Computed values

Compound; Space group; Functional; λ_ep⟨(ħω)²⟩ [meV²]; Allen-Dynes logarithmic average frequency ω_ln (r2SCAN, any SOC correction included) [meV]
Ta4W3; I4/mmm; Eliashberg theory (on r2SCAN's linear response, with PBEsol's spin-orbit correction); 141; 14.9